HSEsol run on CaCl4Ge2 [C2/m] finished: cell volume V (Z = 2) = 349.6 Å³
GFN1-xTB (tight binding) run on wurtzite GeSi [P63mc] finished: cell volume V (4 atoms) = 92.64 Å³